DFT results

formula	symmetry	case	method	remark	result
tetragonal Zr₂Cd	I4/mmm	-	r²SCAN	-	density of states within about 0.2 eV of the Fermi level 0.867 states/eV per atom; mean Fermi velocity 3.370 10⁵ m/s; Drude plasma energy (mean over directions) 4.179 eV; Drude plasma energy (in the basal plane) 4.298 eV; Drude plasma energy (along c) 3.930 eV; resistivity times mean free path, ρλ (mean over directions) 12.75 10⁻¹⁶ Ω m²
rhombohedral RuIrNi₂Al₄	R3̄m	-	r²SCAN	-	density of states within about 0.2 eV of the Fermi level 0.519 states/eV per atom
hexagonal SrAuBi	P6̄m2	-	MS-PBEl	-	density of states within about 0.2 eV of the Fermi level 0.269 states/eV per atom; mean Fermi velocity 3.922 10⁵ m/s
tetragonal Ti₂MoGe₂	P4/mbm	(101) surface, 12.3 Å thick layer	SOGGA	-	density of states within about 0.2 eV of the Fermi level 0.653 states/eV per atom
tetragonal Au₄Sn₃Sb	I4/mmm	-	BEEF-vdW	-	density of states within about 0.2 eV of the Fermi level 0.453 states/eV per atom
tetragonal Y₃CuZn₂	P4/mmm	-	WC	-	density of states within about 0.2 eV of the Fermi level 0.968 states/eV per atom
D022 VNi₃	-	-	HSE	-	density of states within about 0.2 eV of the Fermi level 0.354 states/eV per atom; mean Fermi velocity 4.621 10⁵ m/s
tetragonal BaCo₂Sn₂	I4/mmm	-	GGA-PBEsol	-	density of states within about 0.2 eV of the Fermi level 0.679 states/eV per atom; spin polarisation near the Fermi level 17.49 %; largest spin moment on one atom 0.481 μB
Ir4Cu	I4/m	-	GGA-PBEsol	-	density of states within about 0.2 eV of the Fermi level 0.863 states/eV per atom
PdAl₂	-	(110) film, with a thickness of about 15 Å	optB86b-vdW	-	density of states within about 0.2 eV of the Fermi level 0.408 states/eV per atom
tetragonal Sc₅PSe₄	I4/m	under uniaxial strain of -0.8% in the [100] direction	r2SCAN-L	-	density of states within about 0.2 eV of the Fermi level 0.510 states/eV per atom
tetragonal IrPtNi₂Al₄	I4mm	[110] axis strained by +3%, remaining dimensions unchanged	AM05	-	density of states within about 0.2 eV of the Fermi level 0.469 states/eV per atom
trigonal Ga₂SbN₂As	P3m1	-	SOGGA	-	density of states within about 0.2 eV of the Fermi level 0.150 states/eV per atom
ScTiW4	F-43m	on the lattice of ScTiFe4	GGA-PBEsol	-	density of states within about 0.2 eV of the Fermi level 0.459 states/eV per atom
tetragonal Ca₂Au₄GaGe₃	P4̄m2	at p = 2 GPa	SCAN	doubtful: the average over energy may be far from the value at the Fermi level itself, and can even change the other way	density of states within about 0.2 eV of the Fermi level 0.376 states/eV per atom
hexagonal Cu₆AlSn	P6̄m2	-	HISS	-	density of states within about 0.2 eV of the Fermi level 0.218 states/eV per atom
tetragonal TiTa₄Re₅	P4/mmm	in the unit cell of TiTa₄Mn₅	r2SCAN-L	-	density of states within about 0.2 eV of the Fermi level 0.448 states/eV per atom
Ta4Pd	I4/m	-	r²SCAN	-	density of states within about 0.2 eV of the Fermi level 0.821 states/eV per atom
tetragonal Nb₄SiBi₂	I4/mcm	(100) surface, 10.5 Å thick layer	r2SCAN+SOC	-	density of states within about 0.2 eV of the Fermi level 0.655 states/eV per atom
monoclinic YScAg₄	C2/m	(010)-plane biaxial strain: +0.5%	HSE	-	density of states within about 0.2 eV of the Fermi level 0.338 states/eV per atom; energy relative to the unstrained cell 0.289 meV/atom; mean in-plane stress, positive in tension 0.506 GPa
orthorhombic MnFe₄Pt₃	Pmm2	in the unit cell of MnFe₄Ni₃	GGA-PBEsol	doubtful	density of states within about 0.2 eV of the Fermi level 1.214 states/eV per atom; spin polarisation near the Fermi level -3.28 %; largest spin moment on one atom 1.856 μB
tetragonal BaCoRhGe₂	I4̄m2	-	GGA-PBEsol	-	density of states within about 0.2 eV of the Fermi level 0.344 states/eV per atom; shear modulus (Hill average) 43.02 GPa; Young's modulus (Hill average) 107.7 GPa; elastic constant C11 148.4 GPa; elastic constant C12 64.08 GPa; elastic constant C13 53.55 GPa
orthorhombic CaGa₂Sn	Pnma	(100) surface, 10.7 Å thick layer	r²SCAN	doubtful	density of states within about 0.2 eV of the Fermi level 0.315 states/eV per atom
trigonal Hf₂TiW₃C₂	P3m1	(0001) plane strained biaxially by +2.25%, remaining dimensions unchanged	r²SCAN	-	density of states within about 0.2 eV of the Fermi level 0.893 states/eV per atom; energy relative to the unstrained cell 20.81 meV/atom; mean in-plane stress, positive in tension 9.682 GPa
ψ-Au₃In₂	-	(101̄0)-plane biaxial strain: +1.6%	r²SCAN	-	density of states within about 0.2 eV of the Fermi level 0.269 states/eV per atom; energy relative to the unstrained cell 0.043 meV/atom; mean in-plane stress, positive in tension 0.428 GPa
tetragonal SrMo₂Si₂C	P4/mmm	-	r²SCAN	-	density of states within about 0.2 eV of the Fermi level 0.431 states/eV per atom; Drude plasma energy (mean over directions) 3.626 eV; Drude plasma energy (in the basal plane) 4.101 eV; Drude plasma energy (along c) 2.410 eV; resistivity times mean free path, ρλ (mean over directions) 17.64 10⁻¹⁶ Ω m²; resistivity times mean free path, ρλ (in the basal plane) 13.51 10⁻¹⁶ Ω m²
cubic CuAl	Pm3̄m	(001)-plane biaxial strain: +1.6%	HISS	-	density of states within about 0.2 eV of the Fermi level 0.246 states/eV per atom; mean Fermi velocity 9.626 10⁵ m/s; mean in-plane stress, positive in tension -0.091 GPa
LaScPd2Ga2	P-3m1	-	vdW-DF2	-	density of states within about 0.2 eV of the Fermi level 0.806 states/eV per atom
BaY2O2	I4/mmm	-	LDA	-	density of states within about 0.2 eV of the Fermi level 0.672 states/eV per atom
hexagonal FeS	P6₃/mmc	-	GGA-PBEsol	-	density of states within about 0.2 eV of the Fermi level 1.051 states/eV per atom; shear modulus (Hill average) 99.04 GPa; Young's modulus (Hill average) 255.8 GPa; elastic constant C11 317.4 GPa; elastic constant C12 157.5 GPa; elastic constant C13 125.7 GPa
orthorhombic WRuAl₂	Amm2	-	HSE	-	density of states within about 0.2 eV of the Fermi level 0.546 states/eV per atom
V₂GaC MAX phase	-	(0001)-plane biaxial strain: -1%	TASK	-	density of states within about 0.2 eV of the Fermi level 0.552 states/eV per atom